compound	symmetry	method	intrinsic resistivity at 300 K [μΩ-cm]
Sc4Sb3Se	Cmmm, orthorhombic	r2SCAN	22